Simulation summary

Formula	Space group	Theory	Result
Au4Ga3PdSr2	P-4m2, tetragonal	r²SCAN	(ρλ)_max (worst transport axis) 22.9 ×10⁻¹⁶ Ω m²
PdTiV	P4/nmm, tetragonal	r²SCAN	(ρλ)_max (worst transport axis) 25.8 ×10⁻¹⁶ Ω m²
CuLaPdY	Amm2, orthorhombic	r²SCAN	(ρλ)_max (worst transport axis) 21.8 ×10⁻¹⁶ Ω m²
CoSi2Sm	Cmcm, orthorhombic	r²SCAN	(ρλ)_max (worst transport axis) 35.2 ×10⁻¹⁶ Ω m²
As4HfPd4TiZr	Pm, monoclinic	r²SCAN	(ρλ)_max (worst transport axis) 204 ×10⁻¹⁶ Ω m²
B3FeNb	Cmcm, orthorhombic	r²SCAN	(ρλ)_max (worst transport axis) 23.0 ×10⁻¹⁶ Ω m²
La4PSe3	Cmmm, orthorhombic	r2SCAN+rVV10	(ρλ)_max (worst transport axis) 23.0 ×10⁻¹⁶ Ω m²
CrEu2O3	Immm, orthorhombic	r2SCAN+U	(ρλ)_max (worst transport axis) 245 ×10⁻¹⁶ Ω m²
Fe6IrNi5	Cmmm, orthorhombic	r²SCAN	(ρλ)_max (worst transport axis) 10.5 ×10⁻¹⁶ Ω m²; spin polarization P of the electric current 29 %
Au3Cu5Pd3	Cm, monoclinic	r²SCAN	(ρλ)_max (worst transport axis) 14.9 ×10⁻¹⁶ Ω m²
Co3Ti2V	P-3m1, trigonal	r²SCAN	(ρλ)_max (worst transport axis) 14.5 ×10⁻¹⁶ Ω m²; spin polarization P of the electric current 42 %
Mn10ScSi2	Cmcm, orthorhombic	r²SCAN	(ρλ)_max (worst transport axis) 52.7 ×10⁻¹⁶ Ω m²; spin polarization P of the electric current 8 %
BaMgAl	I4/mmm	r²SCAN	(ρλ)_max (worst transport axis) 144 ×10⁻¹⁶ Ω m²
AsHf4InN2	P-6m2, hexagonal	r²SCAN	(ρλ)_max (worst transport axis) 27.2 ×10⁻¹⁶ Ω m²
Ce2NiO2Se2	P-4m2, tetragonal	r²SCAN	(ρλ)_max (worst transport axis) 127 ×10⁻¹⁶ Ω m²; spin polarization P of the electric current 18 %
SmZn12	I4/mmm	r²SCAN	(ρλ)_max (worst transport axis) 20.8 ×10⁻¹⁶ Ω m²
Fe8NbW3	P3m1, trigonal	r²SCAN	(ρλ)_max (worst transport axis) 20.7 ×10⁻¹⁶ Ω m²; spin polarization P of the electric current -1 %
covellite CuS	P63/mmc	r²SCAN	(ρλ)_max (worst transport axis) 113 ×10⁻¹⁶ Ω m²
InRu2Sn	P4/mmm, tetragonal	r²SCAN	(ρλ)_max (worst transport axis) 13.9 ×10⁻¹⁶ Ω m²
Ge3Lu3Ni2	Cmcm, orthorhombic	r²SCAN	(ρλ)_max (worst transport axis) 44.3 ×10⁻¹⁶ Ω m²
Y3HfRh4	P4/mmm	r²SCAN	(ρλ)_max (worst transport axis) 18.4 ×10⁻¹⁶ Ω m²
Na3Tl5	I4/mmm, tetragonal	r²SCAN	(ρλ)_max (worst transport axis) 17.8 ×10⁻¹⁶ Ω m²
Au3Ga2	Pnma, orthorhombic	r²SCAN	(ρλ)_max (worst transport axis) 19.7 ×10⁻¹⁶ Ω m²
Bi2NiO8U	Cmmm, orthorhombic	r2SCAN+U	(ρλ)_max (worst transport axis) 175 ×10⁻¹⁶ Ω m²